* PbCuSeF (space group P4/nmm, tetragonal): r2SCAN+D3(BJ) (remark: doubtful) electron effective mass 0.29 electron masses
* interface of SrHf0.5Ti0.5O3 with SrZrO3 on a (001) KTaO3 substrate: a dielectric-dependent hybrid with spin–orbit coupling hole barrier from the first layer into the second 0.284 eV, calculated first layer's gap 4.735 eV, calculated second layer's gap 5.897 eV
* GeS2 (space group I-42d), As on Ge's site: r2SCAN with HSE06 band edges zero phonon line (electron capture at charge +1) 1.88 eV, relaxation energy (electron capture at charge +1) 0.76 eV, mean phonon energy (electron capture at charge +1) 40 meV, lower bound on the Huang Rhys factor (electron capture at charge +1) 19.0, classical barrier to nonradiative capture (electron capture at charge +1) 0.41 eV, emission peak if radiative (electron capture at charge +1) 1.12 eV
* anatase (TiO2), vacancy–hydrogen complex (V_Ti–H_i): HSE binding energy (positive if they attract) (Fermi level at the conduction band's bottom) 1.13 eV